First-principles data

Task: estimate the derived from G0W0@HSE06 result for Cd3Pt(OH)6F2 (space group C2/m).
Answer: band gap increase from HSE06 to G0W0 1.63 eV